Computed values

β-manganese sulfide (space group F-43m, No. 216) | r²SCAN | high-frequency edge of the phonon DOS: 348 cm-1 | mean phonon frequency: 204 cm-1 | Debye temperature from the mean lattice vibrational frequency: 392 K | maximum phonon gap width Δω_max: 52 cm-1 | zero-point energy: 38.0 meV per atom | c_V(298 K): 0.521 J/(g K); vs experiment: MnS (NaCl type, Fm-3m): Debye temperature = 419 K (from elastic constants)
barium hexaboride (space group Pm-3m, No. 221) | r²SCAN (remark: may be too low, without LO-TO splitting) | high-frequency edge of the phonon DOS: 1118 cm-1
anti-K2NiF4-type Ca₄P₂O | r²SCAN | high-frequency edge of the phonon DOS: 516 cm-1 | highest LO phonon frequency at Γ: 504 cm-1 | mean phonon frequency: 213 cm-1 | Debye temperature from the mean lattice vibrational frequency: 409 K | maximum phonon gap width Δω_max: 52 cm-1 | zero-point energy: 39.7 meV per atom
Ca₂Mo₃O₈ (space group P6₃mc, No. 186) | r²SCAN+U | high-frequency edge of the phonon DOS: 665 cm-1 | highest LO phonon frequency at Γ: 665 cm-1 | mean phonon frequency: 356 cm-1 | Debye temperature from the mean lattice vibrational frequency: 683 K | maximum phonon gap width Δω_max: 25 cm-1 | zero-point energy: 66.2 meV per atom